Calculated properties

We ran r2SCAN+rVV10 on hexagonal potassium cobalt selenide K₆CoSe₄ in P6₃mc and found that its average on-site IFC (K) is 33 N/m, its average on-site IFC (Co) is 98 N/m and its average on-site IFC (Se) is 67 N/m.
When triclinic As₄Nd₂O₉ in P1̄ is calculated with r²SCAN, the average on-site IFC (Nd) is 205 N/m, the average on-site IFC (As) is 396 N/m and the average on-site IFC (O) is 213 N/m.
When MnTiO4 in P21/c is calculated with r2SCAN+U, the average on-site IFC (Mn) is 411 N/m, the average on-site IFC (Ti) is 277 N/m and the average on-site IFC (O) is 231 N/m.
When cubic intermetallic U₄FeGa₁₂ in Im3̄m is calculated with r²SCAN, the average on-site IFC (U) is 184 N/m, the average on-site IFC (Fe) is 148 N/m and the average on-site IFC (Ga) is 91 N/m.
We ran r2SCAN+rVV10 on AgInTeSe in I212121 and found that its average on-site IFC (Ag) is 48 N/m, its average on-site IFC (In) is 124 N/m, its average on-site IFC (Te) is 115 N/m and its average on-site IFC (Se) is 111 N/m.
When trigonal lithium gadolinium phosphide Li₃GdP₂ in P3̄m1 is calculated with r²SCAN, the average on-site IFC (Li) is 56 N/m, the average on-site IFC (Gd) is 115 N/m and the average on-site IFC (P) is 108 N/m.
When rhombohedral AgCSO₃F₃ (silver trifluoromethanesulfonate) in R3̄ is calculated with r2SCAN+rVV10, the average on-site IFC (Ag) is 57 N/m, the average on-site IFC (C) is 762 N/m, the average on-site IFC (S) is 1179 N/m, the average on-site IFC (O) is 357 N/m and the average on-site IFC (F) is 281 N/m.
We ran r²SCAN on tetragonal Bi₂ClNdO₄ in P4/mmm and found that its average on-site IFC (Nd) is 206 N/m, its average on-site IFC (Bi) is 204 N/m, its average on-site IFC (O) is 149 N/m and its average on-site IFC (Cl) is 27 N/m.